Simulation summary

## PbSiP2 (space group P3m1)
PET-OMAD-S+D3(BJ) (machine-learned potential) results
unit cell volume: 95.68 Å³
number of formula units Z: 1

## rhombohedral Ga3Al5As4Sb4 (space group R3m)
PET-OMAD-S (machine-learned potential) results
unit cell volume (hexagonal axes): 1240 Å³
number of formula units Z: 3
volume per atom: 25.84 Å³

## AuSb3 (space group P4/mmm)
DFT (PBEsol) results
unit cell volume (4 atoms): 105.1 Å³
volume per atom: 26.27 Å³

## tetragonal cobalt difluoride (space group P4_2/mnm)
revPBE+D3 results
remark: D3 may have made this false
cell volume: 72.18 Å³
number of formula units Z: 2

## tetragonal CsMnCrSe2 (space group I-4m2)
r2SCAN meta-GGA results
unit-cell volume: 265.4 Å³
number of atoms in the cell: 10
volume per atom: 26.54 Å³

## Ir2ZnAl (space group I4/mmm)
SevenNet-l3i5 (machine-learned potential) results
unit cell volume (Z = 2): 110.8 Å³

## wurtz-stannite Li2CdGeS4
r2SCAN meta-GGA results
volume of the unit cell: 341.3 Å³
number of atoms in the cell: 16

## monoclinic Ti6C3N2 (space group C2/m)
DFT (PBEsol) results
unit cell volume: 231.9 Å³
number of atoms in the cell: 22
volume per atom: 10.54 Å³

## cubic DyRh3B (space group Pm-3m)
DFT (PBEsol) results
conventional cell volume (5 atoms): 71.15 Å³

## cubic CeIn3 (space group Pm-3m)
HSE06 hybrid DFT results
unit cell volume: 105.6 Å³
number of formula units Z: 1

## Ga2SeTe2 (space group Cc)
r2SCAN meta-GGA results
unit cell volume (Z = 4): 606.5 Å³
volume per atom: 30.32 Å³

## cubic VPtAl (space group F-43m)
BEEF-vdW results
unit-cell volume: 205.5 Å³
number of formula units Z: 4
volume per atom: 17.13 Å³

## monoclinic LaAuN (space group C2/m)
r2SCAN+rVV10 results
unit cell volume: 243.4 Å³
number of formula units Z: 4

## orthorhombic Ru2Ni3Al2Si3 (space group Amm2)
vdW-DF3-opt2 results
unit cell volume: 239.6 Å³
number of formula units Z: 2
volume per atom: 11.98 Å³

## A15 Nb3Al (space group Pm-3n)
DFT (PBEsol) results
volume of the unit cell: 135.8 Å³
number of atoms in the cell: 8
volume per atom: 16.97 Å³

## Ti4C3O (space group R-3m)
DFT (PBEsol) results
unit cell volume (hexagonal axes): 237.1 Å³
number of formula units Z: 3
volume per atom: 9.880 Å³

## monoclinic VBiO5 (space group C2/c)
PET-OMat-S+D3(BJ) (machine-learned potential) results
unit cell volume (Z = 4): 444.8 Å³
volume per atom: 15.88 Å³

## monoclinic FeVSi2O6 (space group P2_1/c)
r2SCAN+U results
unit cell volume (Z = 4): 439.6 Å³

## triclinic Sb2SnTeSe4 (space group P1)
PET-OMAD-S+D3(BJ) (machine-learned potential) results
volume of the unit cell (8 atoms): 227.1 Å³
volume per atom: 28.39 Å³

## K4ZnAs2 (space group R-3m)
PET-OMAD-S (machine-learned potential) results
volume of the conventional unit cell (hexagonal axes, Z = 3): 745.6 Å³

## Cu2InGaSe4 (space group I-42m)
HSEsol results
cell volume: 361.0 Å³
number of formula units Z: 2
volume per atom: 22.56 Å³

## orthorhombic SrPd2AsP (space group Fmm2)
SCAN results
volume of the unit cell (20 atoms): 370.9 Å³

## wurtzite aluminium nitride
PET-OMat-S+D3(BJ) (machine-learned potential) results
volume of the conventional unit cell (Z = 2): 41.61 Å³

## orthorhombic germanium monotelluride (space group Pnma)
r2SCAN+D4 results
cell volume V: 224.9 Å³
number of formula units Z: 4